According to r2SCAN meta-GGA, RbClO₃ [R3m] has a first moment of the normalized rubidium partial phonon density of states of 73 cm-1, a first moment of the normalized chlorine partial phonon density of states of 485 cm-1 and a first moment of the normalized oxygen partial phonon density of states of 408 cm-1.

According to r2SCAN meta-GGA, PbCl2-type BaF₂ has a first moment of the normalized barium partial phonon density of states of 107 cm-1 and a first moment of the normalized fluorine partial phonon density of states of 212 cm-1.

According to r2SCAN meta-GGA, CaAg₂Ge₂ [I4/mmm] has a first moment of the normalized calcium partial phonon density of states of 139 cm-1, a first moment of the normalized silver partial phonon density of states of 94 cm-1 and a first moment of the normalized germanium partial phonon density of states of 153 cm-1.

At the r²SCAN+rVV10 level, K2CuNbSe4 [Fddd] shows a first moment of the normalized potassium partial phonon density of states of 92 cm-1, a first moment of the normalized copper partial phonon density of states of 134 cm-1, a first moment of the normalized niobium partial phonon density of states of 229 cm-1 and a first moment of the normalized selenium partial phonon density of states of 135 cm-1.

According to r²SCAN+rVV10, rhombohedral Bi₂Te₃ has a first moment of the normalized bismuth partial phonon density of states of 69 cm-1 and a first moment of the normalized tellurium partial phonon density of states of 92 cm-1.

According to r²SCAN+rVV10, Bi₅Al₃Cl₁₂ [R-3c] has a first moment of the normalized bismuth partial phonon density of states of 71 cm-1, a first moment of the normalized aluminum partial phonon density of states of 361 cm-1 and a first moment of the normalized chlorine partial phonon density of states of 159 cm-1.

According to r2SCAN meta-GGA, BaCrS₂ [P4/nmm] has a first moment of the normalized barium partial phonon density of states of 77 cm-1, a first moment of the normalized chromium partial phonon density of states of 192 cm-1 and a first moment of the normalized sulfur partial phonon density of states of 209 cm-1.

According to r2SCAN meta-GGA, Na2Ti3O7 [P21/m] has a first moment of the normalized sodium partial phonon density of states of 156 cm-1, a first moment of the normalized titanium partial phonon density of states of 330 cm-1 and a first moment of the normalized oxygen partial phonon density of states of 427 cm-1.

According to r²SCAN+rVV10, BiF₅ [I4/m] has a first moment of the normalized bismuth partial phonon density of states of 148 cm-1 and a first moment of the normalized fluorine partial phonon density of states of 286 cm-1.

At the r²SCAN+U level, SrLaMo₂O₈ [I-4] shows a first moment of the normalized strontium partial phonon density of states of 140 cm-1, a first moment of the normalized lanthanum partial phonon density of states of 131 cm-1, a first moment of the normalized molybdenum partial phonon density of states of 263 cm-1 and a first moment of the normalized oxygen partial phonon density of states of 415 cm-1.

At the r2SCAN meta-GGA level, Gd₃AlVS₇ [P6₃] shows a first moment of the normalized gadolinium partial phonon density of states of 100 cm-1, a first moment of the normalized aluminum partial phonon density of states of 341 cm-1, a first moment of the normalized vanadium partial phonon density of states of 212 cm-1 and a first moment of the normalized sulfur partial phonon density of states of 246 cm-1.

At the r²SCAN+U level, TiVO₄ [Cm] shows a first moment of the normalized titanium partial phonon density of states of 307 cm-1, a first moment of the normalized vanadium partial phonon density of states of 320 cm-1 and a first moment of the normalized oxygen partial phonon density of states of 444 cm-1.

According to r2SCAN meta-GGA, Zr3Te [I-4] has a first moment of the normalized zirconium partial phonon density of states of 146 cm-1 and a first moment of the normalized tellurium partial phonon density of states of 138 cm-1.

According to r²SCAN+rVV10, Zn₂SiTe₄ [I-42m] has a first moment of the normalized zinc partial phonon density of states of 138 cm-1, a first moment of the normalized silicon partial phonon density of states of 321 cm-1 and a first moment of the normalized tellurium partial phonon density of states of 108 cm-1.

According to r²SCAN+U, Li₂FeBr₄ [Cmmm] has a first moment of the normalized lithium partial phonon density of states of 206 cm-1, a first moment of the normalized iron partial phonon density of states of 145 cm-1 and a first moment of the normalized bromine partial phonon density of states of 101 cm-1.

At the r²SCAN+U level, NiZrTeO₆ [P-31c] shows a first moment of the normalized nickel partial phonon density of states of 165 cm-1, a first moment of the normalized zirconium partial phonon density of states of 207 cm-1, a first moment of the normalized tellurium partial phonon density of states of 252 cm-1 and a first moment of the normalized oxygen partial phonon density of states of 462 cm-1.

At the r2SCAN meta-GGA level, Mg₅Pt₁₀Si₁₆ [F-43m] shows a first moment of the normalized magnesium partial phonon density of states of 204 cm-1, a first moment of the normalized platinum partial phonon density of states of 114 cm-1 and a first moment of the normalized silicon partial phonon density of states of 315 cm-1.

At the r2SCAN meta-GGA level, GaTi₄N₃ [P6₃/mmc] shows an average phonon frequency of 369 cm-1, a Debye temperature from the first moment of the phonon density of states of 708 K, a largest phonon band gap of 93 cm-1, a zero-point vibrational energy (ZPVE) of 68.6 meV atom⁻¹ and a constant-volume specific heat capacity at 298 K of 0.498 J/(g K).

At the r2SCAN meta-GGA level, ZnMnAlS₄ [Imma] shows a first moment of the normalized zinc partial phonon density of states of 146 cm-1, a first moment of the normalized manganese partial phonon density of states of 195 cm-1, a first moment of the normalized aluminum partial phonon density of states of 269 cm-1 and a first moment of the normalized sulfur partial phonon density of states of 251 cm-1.

At the r²SCAN+rVV10 level, CdZn2Te3 [Cc] shows a first moment of the normalized cadmium partial phonon density of states of 98 cm-1, a first moment of the normalized zinc partial phonon density of states of 137 cm-1 and a first moment of the normalized tellurium partial phonon density of states of 114 cm-1.

At the r2SCAN meta-GGA level, CeAu₂Al₂ [P4/nmm] shows a first moment of the normalized cerium partial phonon density of states of 95 cm-1, a first moment of the normalized gold partial phonon density of states of 82 cm-1 and a first moment of the normalized aluminum partial phonon density of states of 258 cm-1.

According to r2SCAN meta-GGA, CdO [P6₃mc] has a first moment of the normalized cadmium partial phonon density of states of 119 cm-1 and a first moment of the normalized oxygen partial phonon density of states of 390 cm-1.

According to r2SCAN meta-GGA, CrN [Cmcm] has a first moment of the normalized chromium partial phonon density of states of 291 cm-1 and a first moment of the normalized nitrogen partial phonon density of states of 555 cm-1.

According to r2SCAN meta-GGA, BaSrMg₂Si₂ [P4mm] has a first moment of the normalized barium partial phonon density of states of 84 cm-1, a first moment of the normalized strontium partial phonon density of states of 93 cm-1, a first moment of the normalized magnesium partial phonon density of states of 220 cm-1 and a first moment of the normalized silicon partial phonon density of states of 211 cm-1.

At the r2SCAN meta-GGA level, Ba₄GaTaO₈ [Cmmm] shows a first moment of the normalized barium partial phonon density of states of 111 cm-1, a first moment of the normalized gallium partial phonon density of states of 205 cm-1, a first moment of the normalized tantalum partial phonon density of states of 182 cm-1 and a first moment of the normalized oxygen partial phonon density of states of 371 cm-1.

At the r2SCAN meta-GGA level, In₇GeIrO₈ [F-43m] shows a first moment of the normalized indium partial phonon density of states of 144 cm-1, a first moment of the normalized germanium partial phonon density of states of 285 cm-1, a first moment of the normalized iridium partial phonon density of states of 166 cm-1 and a first moment of the normalized oxygen partial phonon density of states of 407 cm-1.

At the r2SCAN meta-GGA level, double perovskite Sr₂LaBiO₆ shows a first moment of the normalized strontium partial phonon density of states of 126 cm-1, a first moment of the normalized lanthanum partial phonon density of states of 143 cm-1, a first moment of the normalized bismuth partial phonon density of states of 161 cm-1 and a first moment of the normalized oxygen partial phonon density of states of 347 cm-1.

At the r2SCAN meta-GGA level, α-Na₃PO₄ shows a first moment of the normalized sodium partial phonon density of states of 195 cm-1, a first moment of the normalized phosphorus partial phonon density of states of 638 cm-1 and a first moment of the normalized oxygen partial phonon density of states of 476 cm-1.

At the r²SCAN+U level, NiCoFeF₆ [P4₂nm] shows a first moment of the normalized nickel partial phonon density of states of 234 cm-1, a first moment of the normalized cobalt partial phonon density of states of 221 cm-1, a first moment of the normalized iron partial phonon density of states of 221 cm-1 and a first moment of the normalized fluorine partial phonon density of states of 298 cm-1.

At the r2SCAN meta-GGA level, LiSr3RuO6 [R-3c] shows a first moment of the normalized lithium partial phonon density of states of 264 cm-1, a first moment of the normalized strontium partial phonon density of states of 148 cm-1, a first moment of the normalized ruthenium partial phonon density of states of 264 cm-1 and a first moment of the normalized oxygen partial phonon density of states of 381 cm-1.

According to r2SCAN meta-GGA, TaON [I41md] has a first moment of the normalized tantalum partial phonon density of states of 174 cm-1, a first moment of the normalized oxygen partial phonon density of states of 425 cm-1 and a first moment of the normalized nitrogen partial phonon density of states of 568 cm-1.

At the r²SCAN+U level, GaAl₂VO₆ [R3] shows a first moment of the normalized gallium partial phonon density of states of 237 cm-1, a first moment of the normalized aluminum partial phonon density of states of 410 cm-1, a first moment of the normalized vanadium partial phonon density of states of 314 cm-1 and a first moment of the normalized oxygen partial phonon density of states of 499 cm-1.